When orthorhombic Ta₃Rh₂Pt₃ (Immm, #71) is calculated with DFT (r2SCAN), the shear modulus is 113 GPa, the E-modulus is 296 GPa, the transverse contraction ratio is 0.31, the density is 17.8 g/cm^3, the bulk modulus is 262 GPa and the universal anisotropy factor AU is 0.52.
We ran DFT (r2SCAN) on tetragonal LaPtSi₃ (I4mm, #107) and found that its shear modulus is 64.6 GPa, its E-modulus is 165 GPa, its transverse contraction ratio is 0.28, its density is 7.56 g/cm^3, its bulk modulus is 124 GPa and its universal anisotropy factor AU is 0.09.
When orthorhombic Sr₄Pd₃Zn (Pmm2, #25) is calculated with DFT (r2SCAN), the shear modulus is 17.1 GPa, the E-modulus is 44.3 GPa, the transverse contraction ratio is 0.30, the density is 5.39 g/cm^3, the bulk modulus is 36.2 GPa and the universal anisotropy factor AU is 0.24.
We ran DFT (r2SCAN) on tetragonal TiNi₂Ir (P4/mmm, #123) and found that its shear modulus is 122 GPa, its E-modulus is 313 GPa, its transverse contraction ratio is 0.28, its density is 11.9 g/cm^3, its bulk modulus is 239 GPa and its universal anisotropy factor AU is 0.62.
We ran DFT (r2SCAN) on Sr12MgZn6 (Im-3) and found that its shear modulus is 10.3 GPa, its E-modulus is 25.9 GPa, its transverse contraction ratio is 0.26, its density is 3.32 g/cm^3, its bulk modulus is 17.7 GPa and its universal anisotropy factor AU is 0.00.
We ran DFT (r2SCAN) on rhombohedral Mg₂MnPd₄Sb (R3̄m, #166) and found that its shear modulus is 38.0 GPa, its E-modulus is 103 GPa, its transverse contraction ratio is 0.36, its density is 8.34 g/cm^3, its bulk modulus is 120 GPa and its universal anisotropy factor AU is 2.5.
When orthorhombic VRhB₃ (Cmcm, #63) is calculated with DFT (r2SCAN), the shear modulus is 173 GPa, the E-modulus is 436 GPa, the transverse contraction ratio is 0.26, the density is 7.19 g/cm^3, the bulk modulus is 301 GPa and the universal anisotropy factor AU is 0.06.
When orthorhombic Ta₃Nb₄Au (Pmmm, #47) is calculated with DFT (r2SCAN), the shear modulus is 55.7 GPa, the E-modulus is 152 GPa, the transverse contraction ratio is 0.37, the density is 12.9 g/cm^3, the bulk modulus is 191 GPa and the universal anisotropy factor AU is 0.10.
When orthorhombic CdSnP₁₄ (Pnma, #62) is calculated with DFT (r2SCAN), the shear modulus is 16.9 GPa, the E-modulus is 41.6 GPa, the transverse contraction ratio is 0.23, the density is 3.06 g/cm^3, the bulk modulus is 18.7 GPa and the universal anisotropy factor AU is 4.3.
We ran DFT (r2SCAN) on tetragonal LaAl₂ (I4₁/amd, #141) and found that its shear modulus is 47 GPa and its E-modulus is 114 GPa.
We ran DFT (r2SCAN) on MnCo5Ga2 (I4/mmm) and found that its shear modulus is 96.6 GPa, its E-modulus is 248 GPa, its transverse contraction ratio is 0.28, its density is 8.74 g/cm^3, its bulk modulus is 190 GPa and its universal anisotropy factor AU is 0.73.
When monoclinic La₂NiMnO₆ (P2₁/c, #14) is calculated with r2SCAN+U, the shear modulus is 82 GPa and the E-modulus is 211 GPa.
We ran r2SCAN+U on tetragonal Na₄NpO₅ (I4/m, #87) and found that its shear modulus is 40 GPa and its E-modulus is 96 GPa.
When tetragonal Sc₄Ir₅Al (P4/mmm, #123) is calculated with DFT (r2SCAN), the shear modulus is 85.1 GPa, the E-modulus is 222 GPa, the transverse contraction ratio is 0.31, the density is 12.2 g/cm^3, the bulk modulus is 192 GPa and the universal anisotropy factor AU is 0.17.
When tetragonal Ba₅AgAu₂ (I4/mcm, #140) is calculated with DFT (r2SCAN), the shear modulus is 5.9 GPa, the E-modulus is 16.1 GPa, the transverse contraction ratio is 0.37, the density is 6.21 g/cm^3, the bulk modulus is 20.3 GPa and the universal anisotropy factor AU is 0.34.
We ran DFT (r2SCAN) on trigonal Ir₃InGa₂ (P3̄m1, #164) and found that its shear modulus is 42 GPa and its E-modulus is 117 GPa.
When tetragonal Sr₂Rh₄IrSb₃ (P4̄m2, #115) is calculated with DFT (r2SCAN), the shear modulus is 37.3 GPa, the E-modulus is 101 GPa, the transverse contraction ratio is 0.35, the density is 8.99 g/cm^3, the bulk modulus is 112 GPa and the universal anisotropy factor AU is 0.53.
We ran DFT (r2SCAN) on TiTa2Nb5 (I4/mmm) and found that its shear modulus is 33.2 GPa, its E-modulus is 93.2 GPa, its transverse contraction ratio is 0.40, its density is 10.1 g/cm^3, its bulk modulus is 163 GPa and its universal anisotropy factor AU is 0.36.
When orthorhombic VWNiIr (Pmmm, #47) is calculated with DFT (r2SCAN), the shear modulus is 137 GPa, the E-modulus is 356 GPa, the transverse contraction ratio is 0.30, the density is 15.2 g/cm^3, the bulk modulus is 290 GPa and the universal anisotropy factor AU is 1.4.
We ran r2SCAN+U on monoclinic Mn₂VO₃(PO₄) (Cm, #8) and found that its shear modulus is 36 GPa and its E-modulus is 96 GPa.
We ran DFT (r2SCAN) on cubic Ag₇Sn (Fm3̄m, #225) and found that its shear modulus is 27.6 GPa, its E-modulus is 75.6 GPa, its transverse contraction ratio is 0.37, its density is 10.1 g/cm^3, its bulk modulus is 96.4 GPa and its universal anisotropy factor AU is 1.4.
We ran r2SCAN+rVV10 on Cs2MgSn (P63/mmc) and found that its shear modulus is 9 GPa and its E-modulus is 20 GPa.
We ran DFT (r2SCAN) on Y2ZnAl2 (C2/m) and found that its shear modulus is 52.1 GPa, its E-modulus is 126 GPa, its transverse contraction ratio is 0.21, its density is 4.43 g/cm^3, its bulk modulus is 72.2 GPa and its universal anisotropy factor AU is 0.15.
When Ca2Sn2AsP (P4mm) is calculated with r2SCAN+rVV10, the shear modulus is 30.1 GPa, the E-modulus is 75.5 GPa, the transverse contraction ratio is 0.25, the density is 4.50 g/cm^3, the bulk modulus is 51.0 GPa and the universal anisotropy factor AU is 1.1.